## Y2FeAlO6 (space group P21/c)
r2SCAN+U results
energy above the hull (EAH): 16 meV/atom
mass per unit volume: 5.50 g/cc

## (10-11)-oriented AlCFe₃ surface (space group R-3m, #166)
r2SCAN results
r2SCAN-calculated energy of nondissociative adsorption of NH₃: -0.90 eV

## PbC4NH5S2 (space group P-1)
r2SCAN+rVV10 results
root-mean-square displacement of sulfur atoms along a at 298 K: 0.151 Å
rms displacement of S along the b axis at 298 K: 0.140 Å
298 K rms displacement ⟨u_c²⟩^(1/2) of sulfur atoms: 0.129 Å

## NbPtGe (space group Pnma)
r2SCAN results
absorption cross section per unit volume of a small sphere in water from 400 to 700 nm: 12 μm²/μm³
absorption cross section per unit volume of a small sphere in water from 700 to 1350 nm: 4.3 μm²/μm³

## TaTe₄W (space group Pmn2₁, #31)
r2SCAN+rVV10 results
mass per unit volume: 9.25 g/cc
decomposition energy (negative if stable): 9 meV/atom
atomization energy per atom: 4.68 eV/atom
DOS at EF: 0.38 per eV per atom

## La2MgRh4As3 (space group P-4m2)
r2SCAN results
As 4s orbital occupancy per atom: 1.5
occupied As 4s band center relative to the Fermi level: -11.97 eV
As 4p orbital occupancy per atom: 3.6
occupied As 4p band center relative to the Fermi level: -4.28 eV

## GaNi₂O₄ (space group Fd-3m, #227), neutral Ni vacancy defect (Vac_{Ni}), Ni-rich conditions
r2SCAN+U results
energy of formation with atoms fixed at their unrelaxed positions: 5.55 eV

## MgSb2Te4 (space group R-3m), at 300 K
r2SCAN+rVV10 results
median group velocity of heat-carrying phonons along the direction of highest thermal conductivity: 1.1 km/s
κ-weighted median phonon lifetime for transport along the most conductive direction: 8.7 ps